[DD-RSH-CAM] brannerite-type MgV₂O₆ (No. 12): theoretical excess of the smallest direct bandgap over the fundamental bandgap at the DD-RSH-CAM level = 0.01 eV
[DD-RSH-CAM with spin-orbit coupling] BaWN3 (P21/c): theoretical excess of the smallest direct bandgap over the fundamental bandgap at the DD-RSH-CAM level = 0.04 eV
[DD-RSH-CAM with spin-orbit coupling] BiCuO₂ (bismuth copper oxide) (No. 15): theoretical excess of the smallest direct bandgap over the fundamental bandgap at the DD-RSH-CAM level = 0.53 eV
[DD-RSH-CAM with spin-orbit coupling] Ag₂Zn₃F₈ (silver zinc fluoride) (No. 12): theoretical excess of the smallest direct bandgap over the fundamental bandgap at the DD-RSH-CAM level = 0.00 eV